Crystal	Symmetry	Functional	Result
B20 NiSi	P213	PBE	cell volume V 92.25 Å³; number of formula units Z 4
Ga$_{5}$Te$_{6}$	C2/m	r2SCAN-L	cell volume V 583.5 Å³; number of atoms in the cell 22
ZnHg3Te4	Amm2	r2SCAN	cell volume V 538.9 Å³; number of formula units Z 2
Ga$_{3}$AlN$_{3}$P	P3m1	HSE06	cell volume V 105.8 Å³; number of atoms in the cell 8
Ba$_{2}$NdTaO$_{6}$	Fm$\bar{3}$m	r2SCAN	cell volume V (Z = 4) 642.8 Å³; volume per atom 16.07 Å³
Hf$_{2}$P$_{2}$S	P$\bar{3}$m1	PET-OMat-S (machine-learned potential)	cell volume V (5 atoms) 93.67 Å³
Fe$_{3}$Co$_{2}$Ni	P$\bar{3}$m1	SevenNet-l3i5 (machine-learned potential)	cell volume V 65.96 Å³; number of formula units Z 1; volume per atom 10.99 Å³
HfNb	Fd$\bar{3}$m	r2SCAN	cell volume V 318.6 Å³; number of atoms in the cell 16